Calculated properties

Na₃BeAlSi₂O₈ (P2₁2₁2) | DFT-r2SCAN | calculated least direct gap 5.08 eV
YPd2Zn2 (I4/mmm) | DFT-r2SCAN | mean Bader charge (Y) 1.79 e | mean Bader charge (Pd) -1.13 e | mean Bader charge (Zn) 0.23 e